Computed values

At the r2SCAN level, Rb5CuSbAs (R3m) shows a conventional cell volume (hexagonal axes, Z = 3) of 896.7 Å³.

According to r2SCAN, cubic Mn3IrSn (P2_13, no. 198) has a conventional cell volume of 330.4 Å³ and a number of formula units Z of 4.